Simulation summary

When Pd(001) in contact with TiSi$_2$(111) (C49 structure) is calculated with r2SCAN+rVV10 (remark: this method failed its lab check), the work of separation is 4.23 J/m², the work of adhesion (at most twice the metal's surface energy) is 4.20 J/m² and the contact angle is 0 degrees.
When W(110) on Al2O3(100) (β-gallia structure) is calculated with r2SCAN+rVV10 (remark: this method failed a lab check: a work of adhesion's change between two substrates), the work of separation is 0.90 J/m², the work of adhesion (at most twice the metal's surface energy) is 0.90 J/m² and the contact angle is 140 degrees.
We ran r2SCAN+rVV10 on cubic Li$_2$S(111) on a rhombohedral Al$_2$O$_3$(0001) substrate and found that its work of separation is 1.48 J/m², its shortest distance across is 1.89 Å and its interface dipole is -0.653 eV.
We ran r2SCAN+rVV10 on cubic Pd$_{16}$S$_7$(110) on a fcc Rh(110) substrate and found that its work of separation is 3.53 J/m², its shortest distance across is 2.28 Å and its contact potential is 0.344 eV.
When orthorhombic CsPbBr$_3$(010) on a cubic InP(100) substrate is calculated with r2SCAN+rVV10, the work of separation is 0.777 J/m², the shortest distance across is 2.69 Å and the interface dipole is 0.513 eV.
We ran r2SCAN+rVV10 on tetragonal AgGaS$_2$(110) on a tetragonal AgAlS$_2$(110) substrate, fit 2 and found that its work of separation is 1.30 J/m², its shortest distance across is 2.25 Å and its interface dipole is -0.06 eV.
We ran r2SCAN+rVV10 on Fd-3m HfW2(100) on Cmcm HfSi2(010) and found that its work of separation is 5.31 J/m², its shortest distance across is 2.56 Å and its contact potential is -1.22 eV.
When zircon-type CaCrO$_4$(101) on a hexagonal WSe$_2$(0001) substrate is calculated with r2SCAN+rVV10, the work of separation is 0.339 J/m², the shortest distance across is 3.08 Å and the interface dipole is -0.167 eV.
When tetragonal TiAl(110) on a trigonal Te(10-10) substrate is calculated with r2SCAN+rVV10 (remark: this method failed a lab check: work of separation), the work of separation is 2.21 J/m².
When layered antiperovskite Na$_4$OI$_2$(001) on a rhombohedral MgCN$_2$(01-12) substrate is calculated with r2SCAN+rVV10, the work of separation is 0.22 J/m², the shortest distance across is 3.01 Å and the interface dipole is 0.26 eV.
We ran r2SCAN+rVV10 on monoclinic Al$_2$O$_3$(100) on a tetragonal CdGeAs$_2$(100) substrate and found that its work of separation is 0.45 J/m², its shortest distance across is 2.03 Å and its interface dipole is -0.85 eV.
When Pt(001) in contact with CdF$_2$(110) (fluorite structure) is calculated with r2SCAN+rVV10 (remark: this method failed a lab check: a work of adhesion's change between two substrates), the work of separation is 1.06 J/m², the work of adhesion (at most twice the metal's surface energy) is 1.06 J/m² and the contact angle is 125 degrees.